Computed values

r2SCAN meta-GGA predicts that Ba4AgAuO6 (Cmcm) has a unit-cell volume of 880.3 Å³ and a number of atoms in the cell of 48. GGA-PBEsol gives SiGe (I-4m2) a unit cell volume (12 atoms) of 255.7 Å³ and a volume per atom of 21.31 Å³.